| Formula | Symmetry | Theory | Remark | Result |
|---|---|---|---|---|
| Co2CeP2 | I4/mmm | DFT (PBEsol) | - | spin polarisation near the Fermi level -9.56 %; largest spin moment on one atom 0.651 μB |
| CoCrGe | P-62m | DFT (PBEsol) | doubtful | spin polarisation near the Fermi level 38.83 % |